DFT results

YSc4Rh2 (space group #11) was studied in r2SCAN, where its resistivity times mean free path along worst axis equals 29.2 ×10⁻¹⁶ Ω m² and its spin polarisation of current equals 5 %. Within r2SCAN, GdTl (space group #123) is found to have a resistivity times mean free path along worst axis of 65.1 ×10⁻¹⁶ Ω m². MgPd5Pt6 (space group Immm) was studied in r2SCAN, where its resistivity times mean free path along worst axis equals 9.68 ×10⁻¹⁶ Ω m². Ba3La3YTe8 (space group #166) was studied in r2SCAN+rVV10, where its resistivity times mean free path along worst axis equals 40.6 ×10⁻¹⁶ Ω m².